Computed values

hexagonal Nb3ReFe3 (P6/mmm)
functional: r2SCAN
volume of the unit cell (14 atoms): 205.4 Å³
volume per atom: 14.67 Å³

orthorhombic La2AuN (Cmcm)
functional: r2SCAN
cell volume V: 358.6 Å³
number of atoms in the cell: 16
volume per atom: 22.41 Å³

monoclinic Ba2As2O7 (C2/c)
functional: HSE06
unit cell volume (44 atoms): 720.7 Å³

tetragonal TiPt2Cu (P4/mmm)
functional: r2SCAN
unit cell volume (4 atoms): 57.92 Å³